We ran r2SCAN on Fe6 In1 Si1 in R$\bar{3}$m and found that its cell volume (hexagonal axes, Z = 3) is 303.5 Å³ and its volume per atom is 12.65 Å³.
When InGaO$_{3}$ II is calculated with SevenNet-0 (machine-learned potential), the cell volume is 119.8 Å³ and the number of formula units Z is 2.
When Heusler TiNi$_{2}$In is calculated with PET-OMat-S (machine-learned potential), the cell volume is 229.0 Å³, the number of formula units Z is 4 and the volume per atom is 14.31 Å³.
When Bi2 Te3 in R3m is calculated with r²SCAN+D4, the cell volume (hexagonal axes) is 536.1 Å³ and the number of formula units Z is 3.